Computed values

NiCo2MnTe6 [R3] was studied in DFT (r2SCAN), where its electronic density of states N(E_F) with SO coupling equals 0.40 per eV per atom. Within DFT (r2SCAN), Ga8Au [I4/mmm] is found to have an electronic density of states N(E_F) with SO coupling of 0.36 per eV per atom. InRh3Hf2 [P-3m1] was studied in DFT (r2SCAN), where its electronic density of states N(E_F) with SO coupling equals 0.75 per eV per atom. Au4CuMg2 [I4/mmm] was studied in DFT (r2SCAN), where its electronic density of states N(E_F) with SO coupling equals 0.30 per eV per atom.